Calculated properties

r²SCAN predicts that Ba4SrAg2 in P21/m has a calculated VBM–CBM gap of 0.0 eV.
LDA predicts that pyrite-type PbO2 in Pa-3 (+3% uniaxial strain along [001]) has a calculated VBM–CBM gap of 0.0 eV. As measured, unstrained PbO2 (β, P42/mnm) has an optical gap of 1.7 eV.
r²SCAN predicts that As1 Si1 Te2 Ti2 in #115 has a calculated VBM–CBM gap of 0.0 eV.
r2SCAN+rVV10 predicts that RuSiO5 in P2 has a calculated VBM–CBM gap of 0.2 eV.
HSE predicts that the (0 1 0) surface of Al2 Mg2 Zn3 in #12 (10.2 Å thick layer) has a calculated VBM–CBM gap of 0.0 eV.
HSE predicts that P6 Sn2 Sr5 in #55 has a calculated VBM–CBM gap of 1.0 eV.
r2SCAN+D3(BJ) predicts that Cd2SnZnO4 in Imm2 has a calculated VBM–CBM gap of 0.4 eV.
r²SCAN predicts that Al1 I1 S1 in #29 has a calculated VBM–CBM gap of 3.5 eV.
DD-RSH-CAM gives S1 Sc2 Se2 in #12 a calculated VBM–CBM gap of 1.7 eV.
GGA-PBEsol gives Mg2 Pt1 Sn1 in #36 a calculated VBM–CBM gap of 0.0 eV.
HSE12 gives Hf3Pd in P4/mmm a calculated VBM–CBM gap of 0.0 eV.
HSE gives Ge3 Pb3 S2 Se4 in #164 a calculated VBM–CBM gap of 0.4 eV.
r²SCAN gives Au4 La5 Sc4 in #87 a calculated VBM–CBM gap of 0.0 eV.
HSE gives YCrF6 in Fm-3m a calculated VBM–CBM gap of 5.8 eV.
HSE predicts that Cu1 In2 Li1 Te4 in #82 has a calculated VBM–CBM gap of 1.6 eV.
HSE gives In2 Te5 in #87 (-4.5% biaxial (001) strain at constant perpendicular cell length) a calculated VBM–CBM gap of 1.2 eV.